Computed values

1. LiNbO3-type ZnSnO3 [R3c]: evGW0 from r2SCAN minimum direct band gap (evGW0) 3.84 eV [experiment: band gap = 3.4 eV]
2. B4 MgS: evGW0 from r2SCAN minimum direct band gap (evGW0) 5.82 eV
3. Ti3GeO8 [Cmmm]: evGW0 from r2SCAN minimum direct band gap (evGW0) 3.59 eV